At the PBEsol+U+SOC level, PrRbTe2 (space group R-3m, #166) (remark: other calculations of this phase find no net moment) shows a magnetic moment of 1.92 μB/formula unit.
At the r2SCAN+rVV10 level, TlNaRb2Br6 (space group Fm-3m, #225) shows a magnetic moment of 0.00 μB/formula unit.
At the r2SCAN+rVV10 level, AmRbPS4 (space group P21/m, #11) shows a magnetic moment of 7.0 μB/formula unit.
At the r2SCAN+rVV10 level, LiPbIF2 (space group P4mm) shows a magnetic moment of 0.00 μB/formula unit.
According to r2SCAN, VNb14Ti (space group P4/mmm, #123) has a magnetic moment of 0.00 μB/formula unit.
At the r2SCAN+rVV10 level, Cu2CdSiSe4 (space group I-42m) shows a magnetic moment of 0.00 μB/formula unit.
According to vdW-DF-cx, As2Te2S (space group R-3m, #166) has a magnetic moment of 0.00 μB/formula unit.
At the r2SCAN+U level, FeZnSi2O6 (space group C2/c, #15) shows a magnetic moment of 0.00 μB/formula unit.
At the HSE06 level, KAsO2 (potassium arsenite) (space group Ama2, #40) shows a magnetic moment of 0.00 μB/formula unit.
At the LDA+SOC level, spinel nickel germanate (remark: other calculations of this phase find no net moment) shows a magnetic moment of 3.99 μB/formula unit.
According to r2SCAN+rVV10, PtC6Te2 (space group P-3m1, #164) has a magnetic moment of 0.00 μB/formula unit.
According to r2SCAN, MoAl6InAg8F32 (space group P-1, #2) (remark: the magnetic order is undecided) has a magnetic moment of 3.00 μB/formula unit.
According to r2SCAN, Cd2Li (space group Immm, #71) has a magnetic moment of 0.00 μB/formula unit.
According to rVV10, MoZnF6 (space group C2/m, #12) (remark: other calculations of this phase find no net moment) has a magnetic moment of 2.0 μB/formula unit.
According to r2SCAN, Sc2OSe2 (space group C2/m, #12) has a magnetic moment of 0.00 μB/formula unit.
At the HSE06 level, PuNaKCl6 (space group Cm, #8) (remark: another spin order may be lower) shows a magnetic moment of 4.00 μB/formula unit.